DFT results

crystal  symmetry  functional  result
strontium vanadium oxide (SrVO3)  P2_1/m  r2SCAN+U  modulus of the vanadium nuclear quadrupole coupling e²Qq/h 3.19 MHz; frequency of the uppermost V NQR line 0.647 MHz
Ba4Bi4Ge  P4_2/nmc  r2SCAN+rVV10  modulus of the germanium nuclear quadrupole coupling e²Qq/h 1.30 MHz; frequency of the uppermost Ge NQR line 0.217 MHz; EFG Vzz (Bi) 97.2 ×10²¹ V/m²; quadrupole asymmetry parameter for bismuth 0.21; modulus of the bismuth nuclear quadrupole coupling e²Qq/h 992 MHz; frequency of the uppermost Bi NQR line 165 MHz
Y6NiSe3S2  C2/m  DFT-r2SCAN  modulus of the sulfur nuclear quadrupole coupling e²Qq/h 0.195 MHz; frequency of the uppermost S NQR line 0.111 MHz
BrClOOs  Imm2  r2SCAN+rVV10  modulus of the bromine nuclear quadrupole coupling e²Qq/h 343 MHz; frequency of the uppermost Br NQR line 174 MHz; EFG Vzz (Cl) -19.2 ×10²¹ V/m²; quadrupole asymmetry parameter for chlorine 0.55; modulus of the chlorine nuclear quadrupole coupling e²Qq/h 37.9 MHz; frequency of the uppermost Cl NQR line 19.9 MHz
Ba2PdAg3Bi4 intermetallic  P-4m2  r2SCAN+rVV10  modulus of the palladium nuclear quadrupole coupling e²Qq/h 10.5 MHz; frequency of the uppermost Pd NQR line 3.16 MHz
TiNbRu intermetallic  Cmcm  DFT-r2SCAN  modulus of the niobium nuclear quadrupole coupling e²Qq/h 36.9 MHz; frequency of the uppermost Nb NQR line 6.14 MHz; EFG Vzz (Ru) 2.84 ×10²¹ V/m²; quadrupole asymmetry parameter for ruthenium 0.59; modulus of the ruthenium nuclear quadrupole coupling e²Qq/h 31.5 MHz; frequency of the uppermost Ru NQR line 8.93 MHz
C4H8Cl3GaO  P21/m  r2SCAN+rVV10  modulus of the oxygen nuclear quadrupole coupling e²Qq/h 11.6 MHz; frequency of the uppermost O NQR line 3.31 MHz
ScNi2Cu3 intermetallic  P6/mmm  DFT-r2SCAN  modulus of the nickel nuclear quadrupole coupling e²Qq/h 2.11 MHz; frequency of the uppermost Ni NQR line 1.06 MHz; EFG Vzz (Cu) 4.41 ×10²¹ V/m²; quadrupole asymmetry parameter for copper 0.87; modulus of the copper nuclear quadrupole coupling e²Qq/h 23.4 MHz; frequency of the uppermost Cu NQR line 13.1 MHz
KCd2Zn2As2P  R-3m  DFT-r2SCAN  modulus of the arsenic nuclear quadrupole coupling e²Qq/h 15.0 MHz; frequency of the uppermost As NQR line 7.51 MHz; EFG Vzz (P) -1.10 ×10²¹ V/m²; quadrupole asymmetry parameter for phosphorus 0.00
Ba3Sr3Sb2P4  P-62m  r2SCAN+rVV10  modulus of the strontium nuclear quadrupole coupling e²Qq/h 15.4 MHz; frequency of the uppermost Sr NQR line 2.56 MHz; EFG Vzz (Sb) 43.6 ×10²¹ V/m²; quadrupole asymmetry parameter for antimony 0.00; modulus of the antimony nuclear quadrupole coupling e²Qq/h 573 MHz; frequency of the uppermost Sb NQR line 172 MHz
potassium actinium niobium oxide (KAc2NbO6)  C2/m  DFT-r2SCAN  modulus of the niobium nuclear quadrupole coupling e²Qq/h 72.0 MHz; frequency of the uppermost Nb NQR line 12.0 MHz
LaScAu4Zn2 intermetallic  R-3m  DFT-r2SCAN  modulus of the scandium nuclear quadrupole coupling e²Qq/h 0.347 MHz; frequency of the uppermost Sc NQR line 0.074 MHz; EFG Vzz (Zn) 4.09 ×10²¹ V/m²; quadrupole asymmetry parameter for zinc 0.00; modulus of the zinc nuclear quadrupole coupling e²Qq/h 12.1 MHz; frequency of the uppermost Zn NQR line 3.62 MHz
HfZrMn4  P63mc  DFT-r2SCAN  modulus of the zirconium nuclear quadrupole coupling e²Qq/h 7.97 MHz; frequency of the uppermost Zr NQR line 2.37 MHz
Ca2Pd2Ag3  C2/m  DFT-r2SCAN  modulus of the palladium nuclear quadrupole coupling e²Qq/h 160 MHz; frequency of the uppermost Pd NQR line 43.8 MHz
potassium cerium magnesium selenide (K3Ce3MgSe8)  R-3m  r2SCAN+rVV10  modulus of the magnesium nuclear quadrupole coupling e²Qq/h 0.418 MHz; frequency of the uppermost Mg NQR line 0.125 MHz
C30H22Cl2CuN2O12  P-1  r2SCAN+rVV10  modulus of the copper nuclear quadrupole coupling e²Qq/h 57.2 MHz; frequency of the uppermost Cu NQR line 29.7 MHz; EFG Vzz (Cl) 1.17 ×10²¹ V/m²; quadrupole asymmetry parameter for chlorine 0.47; modulus of the chlorine nuclear quadrupole coupling e²Qq/h 2.32 MHz; frequency of the uppermost Cl NQR line 1.20 MHz
ruthenium hafnium silicide (Ru2HfSi)  Cmcm  DFT-r2SCAN  modulus of the hafnium nuclear quadrupole coupling e²Qq/h 641 MHz; frequency of the uppermost Hf NQR line 131 MHz; EFG Vzz (Si) 2.33 ×10²¹ V/m²; quadrupole asymmetry parameter for silicon 0.74
MgPd3Zn2 intermetallic  P4/mmm  DFT-r2SCAN  modulus of the zinc nuclear quadrupole coupling e²Qq/h 4.98 MHz; frequency of the uppermost Zn NQR line 1.50 MHz
Cl6Cs2KSb  P2_1/c  r2SCAN+rVV10  modulus of the potassium nuclear quadrupole coupling e²Qq/h 0.396 MHz; frequency of the uppermost K NQR line 0.200 MHz; EFG Vzz (Sb) -0.33 ×10²¹ V/m²; quadrupole asymmetry parameter for antimony 0.82; modulus of the antimony nuclear quadrupole coupling e²Qq/h 4.38 MHz; frequency of the uppermost Sb NQR line 1.19 MHz
GdGe2MnO7  Cmme  r2SCAN+U  modulus of the manganese nuclear quadrupole coupling e²Qq/h 20.0 MHz; frequency of the uppermost Mn NQR line 5.98 MHz; EFG Vzz (Ge) -10.1 ×10²¹ V/m²; quadrupole asymmetry parameter for germanium 0.31; modulus of the germanium nuclear quadrupole coupling e²Qq/h 47.6 MHz; frequency of the uppermost Ge NQR line 7.88 MHz
La5Co2In intermetallic  Immm  DFT-r2SCAN  modulus of the indium nuclear quadrupole coupling e²Qq/h 201 MHz; frequency of the uppermost In NQR line 32.3 MHz
copper magnesium manganese oxide (CuMgMn3O8)  C2/m  r2SCAN+U  modulus of the magnesium nuclear quadrupole coupling e²Qq/h 7.01 MHz; frequency of the uppermost Mg NQR line 1.91 MHz
La2ZnAl intermetallic  P4/mmm  DFT-r2SCAN  modulus of the zinc nuclear quadrupole coupling e²Qq/h 1.89 MHz; frequency of the uppermost Zn NQR line 0.568 MHz; EFG Vzz (Al) -1.21 ×10²¹ V/m²; quadrupole asymmetry parameter for aluminum 0.00; modulus of the aluminum nuclear quadrupole coupling e²Qq/h 4.30 MHz; frequency of the uppermost Al NQR line 1.29 MHz
C16H12BrNO  P-1  r2SCAN+rVV10  modulus of the nitrogen nuclear quadrupole coupling e²Qq/h 2.35 MHz; frequency of the uppermost N NQR line 2.14 MHz; EFG Vzz (Br) 73.2 ×10²¹ V/m²; quadrupole asymmetry parameter for bromine 0.09; modulus of the bromine nuclear quadrupole coupling e²Qq/h 547 MHz; frequency of the uppermost Br NQR line 274 MHz
LaNiRhB2C  I-4m2  DFT-r2SCAN  modulus of the nickel nuclear quadrupole coupling e²Qq/h 17.3 MHz; frequency of the uppermost Ni NQR line 8.65 MHz; EFG Vzz (Rh) 12.6 ×10²¹ V/m²; quadrupole asymmetry parameter for rhodium 0.00; EFG Vzz (B) -1.38 ×10²¹ V/m²; quadrupole asymmetry parameter for boron 0.21
PdAuBi4 intermetallic  I4/mcm  r2SCAN+rVV10  modulus of the bismuth nuclear quadrupole coupling e²Qq/h 119 MHz; frequency of the uppermost Bi NQR line 18.7 MHz
NOSe2Tb3  C2/m  DFT-r2SCAN  modulus of the nitrogen nuclear quadrupole coupling e²Qq/h 0.858 MHz; frequency of the uppermost N NQR line 0.679 MHz
nickel copper silver nitride (Ni2CuAgN)  P4/mmm  DFT-r2SCAN  modulus of the copper nuclear quadrupole coupling e²Qq/h 3.43 MHz; frequency of the uppermost Cu NQR line 1.71 MHz; EFG Vzz (Ag) -3.72 ×10²¹ V/m²; quadrupole asymmetry parameter for silver 0.00; EFG Vzz (N) 2.78 ×10²¹ V/m²; quadrupole asymmetry parameter for nitrogen 0.00
copper gallium chloride (CuGaCl4)  P-42c  DFT-r2SCAN  modulus of the gallium nuclear quadrupole coupling e²Qq/h 1.25 MHz; frequency of the uppermost Ga NQR line 0.685 MHz; EFG Vzz (Cl) 16.5 ×10²¹ V/m²; quadrupole asymmetry parameter for chlorine 0.60; modulus of the chlorine nuclear quadrupole coupling e²Qq/h 32.5 MHz; frequency of the uppermost Cl NQR line 17.2 MHz
scandium copper aluminum silicide (Sc3CuAl3Si2)  P-62m  DFT-r2SCAN  modulus of the copper nuclear quadrupole coupling e²Qq/h 8.40 MHz; frequency of the uppermost Cu NQR line 4.20 MHz; EFG Vzz (Al) -0.56 ×10²¹ V/m²; quadrupole asymmetry parameter for aluminum 0.66; modulus of the aluminum nuclear quadrupole coupling e²Qq/h 1.98 MHz; frequency of the uppermost Al NQR line 0.553 MHz
cesium calcium cadmium iodide (CsCaCdI5)  C2/c  r2SCAN+rVV10  modulus of the calcium nuclear quadrupole coupling e²Qq/h 2.16 MHz; frequency of the uppermost Ca NQR line 0.458 MHz; EFG Vzz (Cd) -3.53 ×10²¹ V/m²; quadrupole asymmetry parameter for cadmium 0.10
tantalum chromium silicide (TaCrSi)  Pnma  DFT-r2SCAN  modulus of the chromium nuclear quadrupole coupling e²Qq/h 8.79 MHz; frequency of the uppermost Cr NQR line 4.45 MHz; EFG Vzz (Si) -0.71 ×10²¹ V/m²; quadrupole asymmetry parameter for silicon 0.92